Computed values

r2SCAN gives Ca4AgAu3 (Pmm2) a volume of the conventional unit cell of 204.3 Å³ and a number of formula units Z of 1. vdW-DF3-opt2 gives K2GaBiO4 (P2/m) a unit cell volume (Z = 1) of 119.4 Å³. r2SCAN predicts that hexagonal Ru$_{3}$LaSi$_{2}$ (P6/mmm, #191) has a unit-cell volume of 100.0 Å³, a number of atoms in the cell of 6 and a volume per atom of 16.67 Å³. r2SCAN predicts that trigonal RhPdSrO$_{6}$ (P312, #149) has a unit cell volume of 124.4 Å³ and a number of atoms in the cell of 9. HSEsol gives orthorhombic GaRbBr$_{4}$ (Pnma, #62) a volume of the unit cell of 864.2 Å³, a number of atoms in the cell of 24 and a volume per atom of 36.01 Å³. HSE06 gives kesterite-type ZnAg$_{2}$GeS$_{4}$ a unit cell volume of 348.7 Å³ and a number of formula units Z of 2. PBE predicts that triclinic Hf$_{6}$O$_{9}$N$_{2}$ (P1, #1) has a unit cell volume (Z = 1) of 213.4 Å³. r2SCAN predicts that tetragonal Ni$_{2}$PdRuGe$_{2}$ (P4mm, #99) has a unit cell volume (6 atoms) of 78.87 Å³.